DFT results

| Compound | Symmetry | Functional | n-type Fermi-level pinning position below the conduction band edge [eV] |
|---|---|---|---|
| Na2Sn2Se3 | I213 | the study of doping limits (r2SCAN+rVV10, against HSE06's band edges) | 0.552 |